Simulation summary

* PdHg (P63/mmc): r2SCAN, quasi-harmonic to first order r2SCAN-calculated average linear thermal expansivity at room temperature 20.7 ×10⁻⁶ K⁻¹, Grüneisen γ (300 K, r²SCAN) 2.58, constant-volume thermal pressure coefficient at room temperature from the r2SCAN functional 5.78 MPa/K, r2SCAN a-axis CTE at room temperature 28.9 ×10⁻⁶ K⁻¹, r2SCAN lattice thermal expansion coefficient (1/b)(db/dT) at room temperature 28.9 ×10⁻⁶ K⁻¹, thermal expansion coefficient along the c axis at room temperature calculated with r2SCAN 4.2 ×10⁻⁶ K⁻¹